DFT results

r2SCAN+rVV10 run on MnGeP2 chalcopyrite finished: unit cell volume = 325.8 Å³, number of formula units Z = 4
r2SCAN meta-GGA run on SnBi2Cu2O4SeS in Cmcm, No. 63 finished: unit cell volume (44 atoms) = 662.8 Å³, volume per atom = 15.06 Å³
r2SCAN meta-GGA run on Al72O71N24Se in Cm, No. 8 finished: unit cell volume (336 atoms) = 3074 Å³
MS0 run on LiTaOsSn in F-43m finished: unit cell volume = 247.1 Å³, number of formula units Z = 4
AM05 run on MoSrSe3 in Pm-3m, No. 221 finished: unit cell volume (Z = 1) = 121.9 Å³, volume per atom = 24.38 Å³
MACE-MPA-0 (machine-learned potential) run on AlTi3In3As7 in R3m, No. 160 finished: unit cell volume (hexagonal axes) = 1071 Å³, number of atoms in the cell = 42, volume per atom = 25.49 Å³
WC run on gamma-Ti3O5 finished: unit cell volume = 335.8 Å³, number of formula units Z = 4
HSE06 hybrid DFT run on PtPdAgMg in Pmmm finished: unit cell volume = 63.53 Å³, number of formula units Z = 1
r2SCAN+rVV10 run on InAu3Sb2 in Cmcm, No. 63 finished: unit cell volume = 550.1 Å³, number of formula units Z = 4
OFR2 run on GaMoTi4 in P4/mcc, No. 124 finished: unit cell volume (Z = 2) = 200.0 Å³
DFT (PBEsol) run on B2 CoAl in Pm-3m finished: unit cell volume = 22.49 Å³, number of formula units Z = 1
PBE+U run on MgCrF5 in C2/c finished: unit cell volume = 352.8 Å³, number of formula units Z = 4
r2SCAN+D3(BJ) run on TaSe2H in R3m, No. 160 finished: unit cell volume (hexagonal axes) = 202.4 Å³, number of formula units Z = 3, volume per atom = 16.86 Å³
r2SCAN meta-GGA run on BaAl4O7 in C2/c finished: unit cell volume (Z = 4) = 663.4 Å³
r2SCAN+U run on Cr2Ti3SbP6O24 in P1, No. 1 finished: unit cell volume = 461.2 Å³, number of formula units Z = 1
BLYP run on Heusler Ga2IrLi finished: unit cell volume (Z = 4) = 241.2 Å³, volume per atom = 15.08 Å³
DFT-LDA run on HfMn2Sb2 in I4/mmm finished: unit cell volume = 179.0 Å³, number of atoms in the cell = 10
DFT (PBEsol) run on W2AuSe4 in Fd-3m finished: unit cell volume = 1188 Å³, number of formula units Z = 8
MACE-MPA-0 (machine-learned potential) run on TaTi2WC4 in R3m, No. 160 finished: unit cell volume (hexagonal axes) = 251.4 Å³, number of atoms in the cell = 24
vdW-DF2 run on W5Ti3 in Im-3m, No. 229 finished: unit cell volume (16 atoms) = 270.6 Å³
revTPSS run on ordered Sr0.5Ca0.5Se2 in P4/nbm, No. 125 finished: unit cell volume = 312.5 Å³, number of atoms in the cell = 12, volume per atom = 26.04 Å³
r2SCAN meta-GGA run on ZnGeP2S6 in R3, No. 146 finished: unit cell volume (hexagonal axes) = 663.3 Å³, number of atoms in the cell = 30, volume per atom = 22.11 Å³
r2SCAN+U run on TiZrF6 in Fm-3m, No. 225 finished: unit cell volume = 563.8 Å³, number of formula units Z = 4
MACE-MPA-0 (machine-learned potential) run on In2LaNaCl6 in R3, No. 146 finished: unit cell volume (hexagonal axes, Z = 3) = 992.7 Å³